crystal; space group; system; theory; result
Al2SnS4; I4; -; r2SCAN meta-GGA; "shear modulus 22 GPa; Young's modulus 52 GPa"
Zn4Au2Ca; P4_2/mnm; -; r2SCAN meta-GGA; formation energy -0.4 eV/atom
CeBaS3; Pnma; -; r²SCAN+rVV10; formation energy -2.2 eV/atom
Sb2B9N9; P321; -; HSE06 hybrid DFT; computed least direct gap 1.47 eV
NH4NaPO3F·H2O; Pc; electrons; HSE06 + SOC; "Seebeck coefficient at 300 K (doping 1e+18 per cm³) -409 μV/K; Seebeck coefficient at 300 K (doping 1e+19 per cm³) -218 μV/K; Seebeck coefficient at 300 K (doping 1e+20 per cm³) -71 μV/K"
Bi10O24Se3; C2; H_i; r²SCAN with HSE06 band edges; "transition level above valence band (+1/-1) 1.83 eV; transition level below conduction band (+1/-1) 2.07 eV"
Pm-3m AuZn(100) on F-43m CdS(110); -; -; r²SCAN+rVV10; "shortest distance across 2.25 Å; interface dipole -0.542 eV"
Zn(0001) on TaN-ended Ta2N(10−11) (ε-Fe2N structure); -; -; r²SCAN+rVV10; "work of separation 1.92 J/m²; work of adhesion (at most twice the metal's surface energy) 1.15 J/m²; contact angle 0 degrees; spacing 1.98 Å"
Sc3Ag2Al; P4/mmm; -; r2SCAN meta-GGA; "colour CIELAB (L*) 77; colour CIELAB (a*) 2; colour CIELAB (b*) 6; colour CIELAB (C*) 7"
FeReP; Pnma; -; r2SCAN meta-GGA; "interband ε2 (0.5 eV) 17; interband ε2 (0.75 eV) 18; interband ε2 (1 eV) 28; interband ε2 (1.25 eV) 41; interband ε2 (1.5 eV) 42; interband ε2 (2 eV) 37"
NaTi2O6As; C2/c; -; r2SCAN meta-GGA; "mean Bader charge (Na) 0.89 e; mean Bader charge (Ti) 2.26 e; mean Bader charge (As) 1.83 e; mean Bader charge (O) -1.21 e"
In2Sn; P-3m1; -; r2SCAN meta-GGA; "density 7.21 g/cm³; cohesive energy 2.60 eV/atom; states at Fermi level 0.52 per eV per atom"
Sr2Ni2In3; C2/m; -; r2SCAN meta-GGA; "field gradient Vzz (Sr) -6.92 ×10²¹ V/m²; field gradient's asymmetry (Sr) 0.52; quadrupole coupling size (Sr) 51.0 MHz; highest NQR line (Sr) 8.31 MHz; field gradient Vzz (Ni) 2.02 ×10²¹ V/m²; field gradient's asymmetry (Ni) 0.60"
Fe3Pb4O8Br; P4/mmm; -; r²SCAN+U; magnetic moment 0.0 μB/atom
Mn3OF6; P1; -; HSE06 hybrid DFT; computed band gap 1.5 eV
Ag6YLa2; P6/mmm; -; r2SCAN meta-GGA; "elastic constant (C11) 112 GPa; elastic constant (C12) 81.8 GPa; elastic constant (C13) 46.3 GPa; elastic constant (C33) 55.7 GPa; elastic constant (C44) 19.6 GPa"